Calculated properties

tungsten iron cobalt silicide (WFeCoSi) [F4̄3m]
functional: PET-OMat-S (machine-learned potential)
unit cell volume: 196.8 Å³
number of formula units Z: 4
volume per atom: 12.30 Å³

hafnium molybdenum arsenide (HfMoAs) [P6̄2m]
functional: r²SCAN
unit cell volume: 151.2 Å³
number of formula units Z: 3

lanthanum cobalt oxide (La₃CoO) [Pm3̄m]
functional: GGA-PBEsol
unit cell volume: 116.6 Å³
number of atoms in the cell: 5
volume per atom: 23.33 Å³

Zn₂Sn₂AsP₂Sb [P1]
functional: PET-MAD-S 1.6 (machine-learned potential)
unit cell volume: 202.1 Å³
number of formula units Z: 1

SrCuSeF [P4/nmm]
functional: r²SCAN
unit cell volume: 145.1 Å³
number of atoms in the cell: 8

MnNiAl2 [P4/mmm]
functional: SevenNet-l3i5 (machine-learned potential)
unit cell volume: 50.34 Å³
number of atoms in the cell: 4

sodium magnesium indium telluride (NaMg₃InTe₅) [P3m1]
functional: r²SCAN+rVV10
unit cell volume: 318.8 Å³
number of atoms in the cell: 10
volume per atom: 31.88 Å³

intermetallic ReCoGa₄ [F222]
functional: r²SCAN
unit cell volume (24 atoms): 330.5 Å³

Pt3AuB4 [C222]
functional: r²SCAN
unit cell volume (Z = 2): 223.3 Å³

zirconium silicide (ZrSi₂) [Fddd]
functional: GGA-PBEsol
unit cell volume (24 atoms): 389.0 Å³

lithium thallium carbide (LiTlC) [F4̄3m]
functional: WC
unit cell volume: 168.8 Å³
number of formula units Z: 4

MgBeSi₂P₄ [I4̄]
functional: GGA-PBEsol
unit cell volume: 297.4 Å³
number of atoms in the cell: 16
volume per atom: 18.59 Å³

intermetallic NiAuIn₂ [R3m]
functional: r²SCAN
unit cell volume (hexagonal axes, Z = 3): 234.0 Å³

metacinnabar (HgS)
functional: GGA-PBEsol
unit cell volume: 203.7 Å³
number of atoms in the cell: 8

ScNbBC [Cmcm]
functional: r²SCAN
unit cell volume: 196.5 Å³
number of atoms in the cell: 16

intermetallic Ti₃Pd [I4/mmm]
functional: GGA-PBEsol
unit cell volume (8 atoms): 126.0 Å³

LiGa₂PN₄ [I4̄]
functional: HSE
unit cell volume (Z = 2): 161.9 Å³

intermetallic Sc₂Ni₈AlIn [Immm]
functional: HSE
unit cell volume: 329.3 Å³
number of formula units Z: 2
volume per atom: 13.72 Å³

potassium molybdenum fluoride (K₂MoF₅) [C2/c]
functional: r²SCAN+U
unit cell volume: 562.2 Å³
number of atoms in the cell: 32

Sr3Zn2Ge2 [C2/m]
functional: r²SCAN
unit cell volume (Z = 2): 381.5 Å³

zirconium silver silicide (ZrAgSi) [P6̄m2]
functional: r²SCAN-L
unit cell volume: 52.88 Å³
number of atoms in the cell: 3

La₈Ge₅Te [I4̄]
functional: r²SCAN
unit cell volume: 840.3 Å³
number of atoms in the cell: 28
volume per atom: 30.01 Å³

V₄SiAs₄ [Pmmn]
functional: r²SCAN+rVV10
unit cell volume (18 atoms): 263.0 Å³

intermetallic Ta₁₄NbRu [Cmmm]
functional: r²SCAN
unit cell volume (Z = 2): 566.1 Å³